Task: estimate the G₀W₀@r²SCAN (with r²SCAN's spin-orbit coupling added) result for cubic perovskite BaSiO3 (Pm-3m).
Answer: calculated Eg^dir (G0W0+SOC) 3.89 eV and calculated G0W0+SOC direct–fundamental gap difference 0.00 eV

Q: What does G₀W₀@r²SCAN (with r²SCAN's spin-orbit coupling added) give for Tl2SeS (Fmmm)?
A: The calculated Eg^dir (G0W0+SOC) is 1.37 eV and the calculated G0W0+SOC direct–fundamental gap difference is 0.45 eV.

Task: estimate the G₀W₀@r²SCAN (with r²SCAN's spin-orbit coupling added) result for ZnAl2S4 (I-4).
Answer: calculated Eg^dir (G0W0+SOC) 4.96 eV and calculated G0W0+SOC direct–fundamental gap difference 0.00 eV

Q: What does G₀W₀@r²SCAN (with r²SCAN's spin-orbit coupling added) give for Zn2BeTe3 (Cmc2_1)?
A: The calculated Eg^dir (G0W0+SOC) is 2.78 eV and the calculated G0W0+SOC direct–fundamental gap difference is 0.00 eV.